DFT results

Within r2SCAN + spin-orbit coupling, Li2AgBrCl2 in Cmc21 is found to have a valence spin splitting of 8 meV and a conduction spin splitting of 0.00 meV. Within MS1, Cu3Ni in Pmmm is found to have a density of states within about 0.2 eV of the Fermi level of 0.516 states/eV per atom and a mean Fermi velocity of 4.789 10⁵ m/s. Within r2SCAN+rVV10, Cs3Bi2Br9 in P-3m1 is found to have an elongation of the equilibrium shape of 1, a flatness of the equilibrium shape of 1.31, a share of the equilibrium shape on its main form of face of 46 %, a mean surface energy of the equilibrium shape of 0.17 J/m², a formation energy of a 5 nm particle of -1.369 eV per atom and a sphericity of the equilibrium shape of 0.88. Within r2SCAN+rVV10, RuF2I2 in Cmmm is found to have a volume of 23 Å³ per atom. Within r2SCAN+rVV10, BiPb2NaCl8 in P2/m is found to have a mean Bader basin volume (Na) of 9.6 Å³, a mean Bader basin volume (Pb) of 24.3 Å³, a mean Bader basin volume (Bi) of 20.4 Å³ and a mean Bader basin volume (Cl) of 34.3 Å³. La2Ni4AgSb3 in P-4m2 was studied in DFT-PBEsol, where its volume equals 19 Å³ per atom. Within r2SCAN+U, VY3Li4O8 in C2 is found to have an electrons per atom (filled shells, Y 4d) of 1.3, a band centre from the valence band top (filled shells, Y 4d) of -4.15 eV, an electrons per atom (filled shells, V 3d) of 3.1, a band centre from the valence band top (filled shells, V 3d) of -2.13 eV, an electrons per atom (filled shells, O 2p) of 5.1 and a band centre from the valence band top (filled shells, O 2p) of -3.53 eV. molybdenum(110) deposited on lanthanum gallate (120) was studied in r2SCAN+rVV10 (remark: the interface didn't stay intact; this method failed its lab check), where its work of separation equals 2.17 J/m², its work of adhesion (at most twice the metal's surface energy) equals 2.17 J/m² and its contact angle equals 111 degrees.